Compound; Symmetry; Method; Energy below which phonons contribute half of the electrical resistivity at 77 K [meV]
Li2CdSn; Fm-3m; PBEsol + spin-orbit coupling; 6.0
MnP-type zirconium monotelluride; -; PBEsol + spin-orbit coupling; 12
Y5Ru2; C2/c; DFT (r2SCAN); 10
Sc3Cu4Si4; Immm; DFT (r2SCAN); 16